Computed values

BaMg₄Mn₆O₁₅ in Im-3m; r²SCAN; spin wave (SW) bandwidth W_SW 157 meV
BiFeSbO₆ in P312; r²SCAN; spin wave (SW) bandwidth W_SW 66 meV